| Formula | Functional | Result |
|---|---|---|
| AlF₃ (101̄4) on top of CuGaTe₂ (110) | r2SCAN+rVV10 with HSE06 band edges | valence band offset E_v(AlF₃) − E_v(CuGaTe₂) -7.39 eV; conduction band offset E_c(AlF₃) − E_c(CuGaTe₂) 2.15 eV |
| cubic C (100) on top of Ba₃SiO₅ (001) | r2SCAN+rVV10 with HSE06 band edges | valence band offset E_v(C) − E_v(Ba₃SiO₅) 0.489 eV; conduction band offset E_c(C) − E_c(Ba₃SiO₅) 0.854 eV |